First-principles data

MgPdF6(01-12) covered by zinc-blende BN(110); r²SCAN+rVV10 with HSE06 band edges; valence-band offset (BN minus MgPdF6) 2.71 eV; conduction-band offset (BN minus MgPdF6) 4.27 eV